Compound & Symmetry & Theory & Theoretical E$_{gap}$ [eV] \\
\hline
ZrTeS & No. 12 & HSE06 & 0.25 \\
gallium bismuth antimonide (Ga$_{4}$BiSb$_{3}$) & No. 215 & r2SCAN & 0.00 \\